When LiTb16P15 [#229] is calculated with PBEsol (remark: 4f moments left out), the M_tot per f.u. is 0.00 Bohr magnetons.
We ran r²SCAN+rVV10 on Cs2Al2Sb2O7 [P-3m1] and found that its M_tot per f.u. is 0.00 Bohr magnetons.